With r²SCAN, we obtain for V3Pt5 (space group Amm2) a cell volume V (Z = 2) of 229.2 Å³.

With PBE, we obtain for Na3MnP2 (space group Ibam, No. 72) a cell volume of 520.3 Å³, a number of formula units Z of 4 and a volume per atom of 21.68 Å³.

With HSEsol, we obtain for LaSc3C3 (space group R3c) a cell volume (hexagonal axes) of 628.7 Å³, a number of formula units Z of 6 and a volume per atom of 14.97 Å³.

Calculations on CaHgSn (space group P6_3mc, No. 186) with PET-OMat-S (machine-learned potential) yield a unit-cell volume of 163.2 Å³, a number of formula units Z of 2 and a volume per atom of 27.19 Å³.